DFT results

Within HSE06, La2SiO4Te (Pbcm) is found to have a high-frequency dielectric constant ε∞ of 5.23, a refraction index of 2.29, a linear birefringence of 0.031, a normal-incidence reflectance below the band gap of 0.153 and a high-frequency polarizability α∞ of 18.9 Å³ per formula unit.
Within r2SCAN+rVV10 shifted to the HSE06 gap, Rb4Ce3NpS8 (rubidium cerium neptunium sulfide) (R-3m) is found to have a long-wavelength limit of the optical refractive index n∞ of 2.13, a high-frequency dielectric constant ε∞ of 4.55, an index of refraction at 589 nm of 2.33, a Δn (long-wavelength limit) of 0.170, a birefringence Δn at 589 nm of 0.311 and an E_onset (direct absorption, α = 1/μm) of 2.14 eV.
the hexagonal sodium phosphide(10-10) surface (top layer half a plane of Na, then Na2P, from the bulk band edges) was studied in r²SCAN, where its surface electron affinity equals 1.76 eV.
La4Co4AlGa (C2) was studied in HSE06 (remark: doubtful: it relaxed to a cell whose proportions differ from the given one's by over 8%), where its theoretical Eg equals 0.00 eV.
the Eu-Ni-Ga compound EuNi2Ga3 (Cmcm) was studied in r²SCAN, where its Eu 5d projected DOS at the Fermi level (states/eV per Eu atom) equals 0.55, its Eu 4f projected DOS at the Fermi level (states/eV per Eu atom) equals 0.73, its Ni 3d projected DOS at the Fermi level (states/eV per Ni atom) equals 0.55, its Ga 4s projected DOS at the Fermi level (states/eV per Ga atom) equals 0.028 and its Ga 4p projected DOS at the Fermi level (states/eV per Ga atom) equals 0.32.
ErBi2O4Br (P4/mmm) was studied in r2SCAN shifted to the HSE06 gap (remark: 4f levels left out), where its theoretical absorption onset relative to the band gap equals 0.72 eV, its E_onset (direct absorption, α = 10/μm) equals 4.34 eV, its direct-transition absorption coefficient α(589 nm) equals 0.00 per μm and its ideal solar cell efficiency for a 0.5 μm thick absorber with direct absorption only equals 3.2 %.
Mn4OF6 (P4_2/nmc) was studied in r2SCAN+U, where its root-mean-square displacement of manganese along the c axis at 298 K equals 0.086 angstrom, its rms displacement of Mn perpendicular to c at 298 K equals 0.088 angstrom, its root-mean-square displacement of oxygen along the c axis at 298 K equals 0.089 angstrom, its rms displacement of O perpendicular to c at 298 K equals 0.081 angstrom, its root-mean-square displacement of fluorine along the c axis at 298 K equals 0.104 angstrom and its rms displacement of F perpendicular to c at 298 K equals 0.111 angstrom.
Within r²SCAN, the La-Y-In compound La3YIn (Cmcm) is found to have a g(EF) of 1.37 per eV per atom.
Within r²SCAN, Heusler Co2TiSn (Fm-3m) is found to have a NN Co–Sn separation of 2.62 angstrom and a NN Co–Ti separation of 2.62 angstrom.
CuZnP2O7 (P2_1/c) was studied in r2SCAN+U, where its ⟨V_Bader⟩(Cu) equals 10.2 Å^3, its ⟨V_Bader⟩(Zn) equals 9.1 Å^3, its ⟨V_Bader⟩(P) equals 2.7 Å^3 and its ⟨V_Bader⟩(O) equals 13.5 Å^3.
Within r2SCAN+SOC, holes in KLiPO3F·H2O (P2_1/c) (remark: The holes are so heavy that they may hop rather than move in bands, which the calculation assumes) is found to have a Seebeck coefficient (1e+18 cm⁻³ doping, 300 K) of 774 uV/K, a Seebeck coefficient (1e+19 cm⁻³ doping, 300 K) of 576 uV/K, a Seebeck coefficient (1e+20 cm⁻³ doping, 300 K) of 377 uV/K and a Seebeck coefficient (1e+21 cm⁻³ doping, 300 K) of 171 uV/K.
GaSb(110) on CuGaTe2(110) was studied in HSE06, where its valence band offset ΔEv (positive if lower in CuGaTe2) equals 0.36 eV.
Within r²SCAN, BaFeRuP2 (barium iron ruthenium phosphide) (I-4m2) is found to have an elastic constant C11 of 154 GPa, an elastic constant C12 of 40.7 GPa, an elastic constant C13 of 58.3 GPa, an elastic constant C33 of 112 GPa, an elastic constant C44 of 40.2 GPa and an elastic constant C66 of 57.4 GPa.
a RhGe/O-terminated diamond(111) Schottky contact was studied in r²SCAN, where its interface energy E_int equals -2.15 J/m².
Within r²SCAN, CsSbBrF3 (P-1) is found to have an electron band mass of 1.20 mₑ.
CaRhAgH6 (calcium rhodium silver hydride) (F-43m) was studied in r²SCAN, where its formation energy per atom equals -0.37 eV per atom.